Simulation summary

MgZnSe2 (R3m) / r²SCAN / directionally averaged hole effective mass (harmonic mean) 0.416 m0
BaCdBiH (P3m1) / r²SCAN / directionally averaged hole effective mass (harmonic mean) 0.122 m0